Task: estimate the DFT (LDA) result for TiTaCoAl3 (space group Amm2).
Answer: total magnetization per formula unit 0.00 Bohr magnetons

Task: estimate the DFT (r2SCAN) result for Fe5Co2 (space group R-3m).
Answer: total magnetization per formula unit 16.91 Bohr magnetons

Q: What does DFT (r2SCAN) give for MnFe6Al3 (space group P21/m)?
A: The total magnetization per formula unit is 17.78 Bohr magnetons.

Q: What does r2SCAN+U give for TlNbWO6 (space group F-43m)?
A: The total magnetization per formula unit is 0.00 Bohr magnetons.

Q: What does DFT (r2SCAN) give for Ca8In2O11 (space group P-1)?
A: The total magnetization per formula unit is 0.00 Bohr magnetons.

Q: What does rVV10 give for MnC18N5H16O4 (space group P-1) (remark: other calculations of this phase find no net moment)?
A: The total magnetization per formula unit is 4.00 Bohr magnetons.

Task: estimate the DFT (r2SCAN) result for MoO2F2 (space group R3c).
Answer: total magnetization per formula unit 0.00 Bohr magnetons

Task: estimate the DFT (r2SCAN) result for Ta3VPt8Ni4 (space group I222) (remark: another spin order may be lower).
Answer: total magnetization per formula unit 1.08 Bohr magnetons